| formula | symmetry | theory | B/G | speed of longitudinal sound waves [km s⁻¹] | transverse acoustic velocity [km s⁻¹] | average speed of sound [km s⁻¹] | Debye temperature [K] | amorphous limit of the lattice thermal conductivity [W/(m K)] |
|---|---|---|---|---|---|---|---|---|
| Rb2CrCl4 (dirubidium chromium tetrachloride) | I4/mmm | r2SCAN+U+rVV10 | 2.59 | 3.53 | 1.78 | 2.00 | 195 | 0.43 |